1. CaH(NH2) (space group P21/c): G₀W₀@r2SCAN minimum direct band gap Eg (G0W0 on r2SCAN) 6.47 eV, G₀W₀/r²SCAN gap difference Eg(direct) − Eg(fundamental) 0.07 eV
2. BaHgSiTe₄ (space group I222, No. 23): r²SCAN average volume per atom 36.6 Å3/atom
3. Ni₇Rh₈Al (space group P4̄2m, No. 111): r²SCAN magnetic moment 0.65 Bohr magnetons per atom
4. KGa3 (space group I-4m2): r²SCAN electronic dielectric permittivity εel (r2SCAN meta-GGA) 26.33
5. CuMnP (space group P4/nmm, No. 129), -2.4% uniaxial strain along [100]: WC density of electronic states g(E) within roughly 0.2 eV on either side of the Fermi level 0.285 states/eV per atom, maximum site-projected spin moment 2.940 Bohr magnetons
6. GaInSb2 (space group C222): r²SCAN calculated density 6.953 g/cm3, mean distance to the closest neighbouring atom 2.903 angstrom, length of lattice vector a 3.162 angstrom, unit-cell edge length b 8.018 angstrom, lattice parameter c 8.065 angstrom, ⟨d⟩ from the In site to its 6 NNs 3.089 angstrom
7. Ca₄Ir (space group Fd3̄m, No. 227): r²SCAN calculated density 2.81 g/cm3, signed distance to the hull of all other phases (positive above) 279 meV atom⁻¹, crystal binding energy relative to isolated atoms 3.09 eV atom⁻¹, DOS(EF) 0.43 per eV per atom
8. LaPtInGe (space group Immm, No. 71): r²SCAN calculated density 9.43 g/cm3, crystal binding energy relative to isolated atoms 4.87 eV atom⁻¹, DOS(EF) 0.412 per eV per atom